DFT results

When Ba2Sr2Bi2Se in I4/mmm is calculated with r²SCAN shifted to the HSE06 gap with spin–orbit coupling, the refractive index for 589 nm light polarised normal to the c axis is 2.95 and the refractive index along the c axis at 589 nm is 3.29.
We ran r²SCAN+rVV10 on TcSO₆F in P2₁/c and found that its layer thickness between outermost atomic planes is 5.94 angstrom, its interlayer spacing in the crystal is 6.75 angstrom and its shortest distance between atoms in adjacent layers is 2.75 angstrom.
When N on O's site in M-YTaO4 in C2/c (site 8f at 0.24 0.47 0.21) is calculated with HSE06 hybrid DFT, the triple donor level (3+/2+) above Ev is 1.19 eV and the triple donor level (3+/2+) below Ec is 4.52 eV.
We ran r2SCAN meta-GGA on Ho₄Co₃Ga₁₆ in P4/mmm and found that its unscreened Drude plasma energy is 2.76 eV, its lowest bare plasma energy over all polarisations is 1.58 eV, its lowest plasmon energy is 14.88 eV, its solar energy absorption of an opaque layer is 41 %, its visible light transmission (VLT) through a 10 nm film is 15 % and its width of the hyperbolic frequency range is 0.00 eV.
We ran r2SCAN meta-GGA on K₂SbF₅ in Cmcm and found that its theoretical density is 3.62 g/cc.
We ran PET-OMAD-S (machine-learned potential) on LiO in P-62m (uniaxial strain ε = +2% along [1-100]) and found that its total energy per atom referenced to zero strain is 1.394 meV atom⁻¹ and its tension-positive uniaxial stress is 2.751 GPa.
When Ca(OH)Cl in P63mc is calculated with r2SCAN meta-GGA, the pressure derivative of the band gap is 109 meV/GPa, the computed derivative of the band gap with respect to ln V is -4.86 eV, the computed dE_g^dir/d ln V is -4.86 eV and the bulk modulus B is 44.6 GPa.
We ran HSE06 hybrid DFT on a H interstitial (Hᵢ) in Bi₃GaS₆ in Cmc2₁ and found that its transition level (1+/1-) above Ev is 1.71 eV and its transition level (1+/1-) below Ec is 0.43 eV.
When LaAg₃Ga in Cm is calculated with HSE06 hybrid DFT, the computed band gap is 0.00 eV.
We ran PET-OMat-S (machine-learned potential) on Rb2SnPbAsBi in Cm and found that its formation energy is -0.28 eV per atom.
When ilmenite-type CaSnO₃ is calculated with r2SCAN meta-GGA, the E above hull is 13 meV atom⁻¹, the cohesive energy per atom is 5.26 eV per atom, the theoretical density is 5.14 g/cc and the formation energy with SOC is -2.482 eV per atom. When CaSnO3 (perovskite type, Pnma) is measured, the density is 5.572 g/cm³ (X-ray cell volume).
When HfNi4Pt in F-43m is calculated with r2SCAN meta-GGA, the modulus of rigidity is 108 GPa, the Young's modulus (Y) is 280 GPa, the Poisson's ratio ν is 0.29, the theoretical density is 13.4 g/cc, the bulk modulus B is 225 GPa and the universal anisotropy index A^U is 0.02.
We ran PBEsol+DMFT on MnTi2S4 in C2/m (at 2 GPa) and found that its largest persistent d-electron local moment in the paramagnet is 3.255 μB and its largest instantaneous d-shell magnetic moment is 3.485 μB.
When AsTeSe in C2/m is calculated with r²SCAN+rVV10, the average QTAIM charge of As is 0.46 e, the average QTAIM charge of Te is -0.02 e and the average QTAIM charge of Se is -0.44 e.
When Cu3Sn4O12 in Im-3 is calculated with r2SCAN meta-GGA, the Cu spin moment magnitude (with SOC) is 0.24 μB and the total ms (with SOC) is 1.00 μB per formula unit.
When LiZn(CO₃)(OH) in Pmn2₁ (at T = 300 K) is calculated with r2SCAN meta-GGA, the third-order force as a percentage of the second-order force for classical thermal displacements is 15.
When melt-quenched amorphous Si₀.₆Ca₀.₃Al₀.₁O₁.₆₅ is calculated with r²SCAN+rVV10 (remark: a learned potential made the glass), the ε∞ is 2.50 and the ε(0) is 6.79.
We ran r2SCAN meta-GGA on IrPt₃Si₄ in Pm and found that its mean atomic volume is 14.8 Å³ per atom.
We ran r2SCAN meta-GGA on melt-quenched amorphous Al₀.₅₇Si₀.₃₁Mg₀.₁₂O₁.₅₉₅ (remark: a learned potential made the glass) and found that its εs is 6.664.
We ran r²SCAN+rVV10 with HSE06 band edges on substitutional Ta on the Bi site (Ta_{Bi}) in BiSbTe₃ in P2/m (remark: further charges may be stable) and found that its 0–0 transition energy for hole capture starting from charge state +1 is 0.37 eV, its relaxation energy E_rel (hole capture, initial charge +1) is 0.11 eV, its peak emission energy Eem for hole capture at charge +1 (if radiative) is 0.26 eV and its emission FWHM at 300 K for hole capture in charge state +1 is 0.18 eV.
When Rb3Y3HfS8 in R-3m is calculated with r²SCAN+rVV10, the effective mass of electrons is 0.65 m_e.
When TiRhCu₂Ni₂ in Imm2 (periodic 1/1 multilayer) is calculated with optB88-vdW, the formation energy is -0.23 eV per atom.
When YInTeSe in R3m is calculated with r²SCAN+rVV10 shifted to the HSE06 gap, the refractive index for 589 nm light polarised normal to the c axis is 3.50 and the refractive index along the c axis at 589 nm is 4.00.
We ran r2SCAN meta-GGA on CaMg₅S₆ in C2/m (at T = 600 K) and found that its ω at 50% κph accumulation is 92 1/cm and its ω at 90% κph accumulation is 232 1/cm.